Within r2SCAN, a self-trapped hole in Ca3Al2Si3O12 in Ia-3d is found to have a trapping energy of 0.77 eV, a level position above the VBM of 2.03 eV and a structural distortion energy ΔE_dist of 1.26 eV.
Within r2SCAN, LaGa2Ge in P4/mmm is found to have a 5d orbital population per La atom (occupied states) of 2.5, an occupied La 5d band center relative to the Fermi level of -2.76 eV, a 4f orbital population per La atom (occupied states) of 0.2, an occupied La 4f band center relative to the Fermi level of -1.42 eV, a 4s orbital population per Ga atom (occupied states) of 1.2 and an occupied Ga 4s band center relative to the Fermi level of -5.62 eV.
a (001)-oriented orthorhombic CrNa2O4 surface in Cmcm, No. 63 (top layer a half-occupied layer of Na, then O) was studied in r2SCAN, where its surface energy γ equals 0.43 J/m2.
Within r2SCAN+rVV10, triclinic C8H13NO7 in P-1, No. 2 is found to have a 2p orbital population per C atom (occupied states) of 2.5, a C 2p-band center vs. VBM (occupied states) of -4.79 eV, a 1s orbital population per H atom (occupied states) of 0.6, a H 1s-band center vs. VBM (occupied states) of -5.50 eV, a 2p orbital population per O atom (occupied states) of 4.7 and an O 2p-band center vs. VBM (occupied states) of -3.24 eV.
tetragonal Cu2MoSe4 in I-42m, No. 121 was studied in HSE06 + SOC, where its 900 K thermoelectric power (TEP) without doping equals 365 uV/K.
F replacing Te (FTe) in rhombohedral InTe in R-3m, No. 166 was studied in r2SCAN+rVV10 with HSE06 band edges, where its zero-phonon transition energy for electron capture by the q = +1 defect equals 0.57 eV, its structural relaxation energy after a defect of charge +1 captures an electron equals 0.25 eV, its average vibrational quantum for electron capture by a centre of charge +1 equals 10 meV, its Huang–Rhys factor S (lower bound, electron capture, q = +1) equals 26.2, its classical nonradiative multiphonon (NMP) barrier for electron capture in charge state +1 equals 0.10 eV and its peak photon energy emitted if electron capture by the +1 charge state is radiative equals 0.32 eV.
Within r2SCAN+rVV10, monoclinic ordered Rb0.5K0.5RuS2 in C2, No. 5 is found to have a mean Bader atomic volume of rubidium of 26.0 Å^3, a mean Bader atomic volume of potassium of 21.4 Å^3, a mean Bader atomic volume of ruthenium of 17.3 Å^3 and a mean Bader atomic volume of sulfur of 28.7 Å^3.
Within r2SCAN, Ba8EuB6N12 in Pm-3m is found to have a mean Bader atomic volume of barium of 25.5 Å^3, a mean Bader atomic volume of europium of 17.9 Å^3, a mean Bader atomic volume of boron of 4.0 Å^3 and a mean Bader atomic volume of nitrogen of 21.4 Å^3.
orthorhombic CuLa3Zn3 in Imm2, No. 44 was studied in r2SCAN, where its zz component of the Cu electric-field-gradient tensor in its principal axis system equals 7.71 ×10²¹ V/m², its Cu-site field-gradient asymmetry parameter equals 0.06, its magnitude of the Cu quadrupole coupling constant equals 41.0 MHz and its maximum copper nuclear quadrupole resonance (NQR) frequency equals 20.5 MHz.
Within r2SCAN+rVV10, against HSE06's band edges, Sb replacing Te (SbTe) in NiAs-type MgTe in P63/mmc, No. 194 is found to have a deepest defect transition level, from the nearer of the VBM and CBM of 0.54 eV, an acceptor level position above Ev of 0.54 eV, a classical energy barrier to non-radiative capture at the defect of 0.20 eV and an acceptor-related photoluminescence band maximum ħω_max of 0.57 eV.
tetragonal GeO2 (101)/antifluorite Be2C (111) was studied in r2SCAN+rVV10 with HSE06 band edges, where its VBO (film − the substrate) equals -2.89 eV and its CBO (film − the substrate) equals -1.05 eV.
rhombohedral S8Sc3Tl3U in R-3m, No. 166 was studied in HSE06, where its calculated electronic band gap equals 1.58 eV.
Within r2SCAN+rVV10, trigonal BiCsNaRb in P-3m1, No. 164 is found to have a magnitude of the Rb quadrupole coupling constant of 3.98 MHz, a maximum rubidium nuclear quadrupole resonance (NQR) frequency of 1.99 MHz, a zz component of the Na electric-field-gradient tensor in its principal axis system of 1.64 ×10²¹ V/m², a Na-site field-gradient asymmetry parameter of 0.00, a magnitude of the Na quadrupole coupling constant of 4.12 MHz and a maximum sodium nuclear quadrupole resonance (NQR) frequency of 2.06 MHz.
Within r2SCAN+rVV10, cubic As5Se8 in F-43m, No. 216 is found to have a cell volume per atom of 25.8 A^3/atom.
Within r2SCAN+rVV10, rhombohedral Bi2Te2Se (0001) on SiC (110) [F-43m] is found to have a W_sep of 0.50 J/m2, a minimum distance across the interface d_min of 2.17 Å and an interfacial dipole shift of -0.79 eV.
Cr replacing Y (CrY) in rhombohedral RbS2Y in R-3m, No. 166 was studied in r2SCAN+rVV10 with HSE06 band edges (remark: further charges may be stable), where its charge-state transition level (2+/0) referenced to the VBM equals 0.20 eV, its charge-state transition level (2+/0) under the CBM equals 3.06 eV, its charge-state transition level (0/1−) referenced to the VBM equals 2.60 eV and its charge-state transition level (0/1−) under the CBM equals 0.66 eV.
monoclinic Ac2O6Tc in P21/c, No. 14 was studied in r2SCAN, where its hull distance equals 39 meV per atom, its cohesive energy per atom equals 6.16 eV per atom, its density equals 7.53 g/cm³ and its heat of formation with spin-orbit effects included equals -2.786 eV per atom.
Within HSE06, C replacing As paired with Cu replacing Ga (CAs–CuGa) in AsGa (remark: shallow levels aren't counted) is found to have a minimum stable defect charge q of -3 e.
Within HSE06, tetragonal AsTeY in P4/nmm, No. 129 is found to have a calculated electronic band gap of 0.00 eV.
Within r2SCAN+rVV10, cubic Cu3Te4Zr in P-43m, No. 215 is found to have a L* of 64, a CIELAB a* (+ red, − green) of -6, a b* coordinate in CIELAB colour space of -8 and a C* value in CIELAB color space of 10.
monoclinic Ag2CdSe3SiTe in Cm, No. 8 was studied in PET-OMAD-S (machine-learned potential), where its lowest q = 0 optical phonon frequency ν_opt (minus sign if imaginary) equals 30.17 cm^-1.
Within r2SCAN with HSE06 band edges, Ga on the Sn site (GaSn) in monoclinic Ga4S7Sn in Pc, No. 7 (remark: further charges may be stable) is found to have a zero-phonon transition energy for electron capture by the q = 0 defect of 1.81 eV, a structural relaxation energy after a defect of charge 0 captures an electron of 1.13 eV, an average vibrational quantum for electron capture by a centre of charge 0 of 26 meV, a Huang–Rhys factor S (lower bound, electron capture, q = 0) of 43.0, a classical nonradiative multiphonon (NMP) barrier for electron capture in charge state 0 of 0.10 eV and a peak photon energy emitted if electron capture by the 0 charge state is radiative of 0.68 eV.
Within r2SCAN, hexagonal AsC18Ga17Nb36 in P-6m2, No. 187 is found to have a calculated electronic band gap of 0.00 eV.
tetragonal ordered MgHf0.5Zr0.5 in P4mm, No. 99 was studied in r2SCAN, where its real part of the dielectric function at 633 nm equals -5.7 and its ε2 at 633 nm equals 30.
orthorhombic La2PtRhSi4 in Amm2, No. 38 was studied in r2SCAN, where its m(Rh) equals 0.37 μ_B and its m(Pt) equals 0.16 μ_B.
Within r2SCAN, CaNb3Se6 in P63/mcm is found to have an ε″ (interband, 3 eV) of 9.0 and an ε″ (interband, 5 eV) of 11.
orthorhombic La2MnO6Sr in Cmcm, No. 63 was studied in r2SCAN+U, where its magnetic moment equals 0.00 μB per atom.
monoclinic AgTe in C2/m, No. 12 was studied in r2SCAN+rVV10, where its reflectance trough wavelength equals 440 nm and its reflectance at the dip equals 30 %.
orthorhombic Na4P3 in Cmcm, No. 63 (T = 300 K) was studied in r2SCAN (remark: metallic, and in good metals electrons carry most of the heat; the lattice part leaves out scattering by electrons, so may be too high), where its a-axis lattice thermal conductivity equals 1.8 W/m-K, its κph ∥ b equals 1.2 W/m-K and its LTC along the c-axis equals 1.2 W/m-K.
rhombohedral LiNi2O6Te in R3, No. 146 was studied in r2SCAN+U, where its hull distance equals 31 meV per atom, its density equals 5.64 g/cm³ and its heat of formation with spin-orbit effects included equals -1.343 eV per atom.
Within r2SCAN, monoclinic O5SbTa in C2/c, No. 15 (T = 300 K) is found to have a median group speed of heat-carrying modes in the direction of best heat conduction of 4.8 km/s and a median heat-carrier lifetime in the most thermally conductive direction of 3.0 ps.
tetragonal Ag4Mg5Pd in P4/mmm, No. 123 was studied in r2SCAN, where its zz component of the Pd electric-field-gradient tensor in its principal axis system equals 1.18 ×10²¹ V/m², its Pd-site field-gradient asymmetry parameter equals 0.00, its magnitude of the Pd quadrupole coupling constant equals 18.8 MHz and its maximum palladium nuclear quadrupole resonance (NQR) frequency equals 5.65 MHz.